{"compound": "C24H26Cd2N4O10", "space_group": "P-1", "method": "r2SCAN+rVV10", "volume of the conventional unit cell [Å³]": 618.4, "number of atoms in the cell": 66}